Simulation summary

According to DFT (PBEsol), orthorhombic PtTe5 (space group Cmmm) has a volume of the unit cell (Z = 2) of 346.9 Å³ and a volume per atom of 28.91 Å³.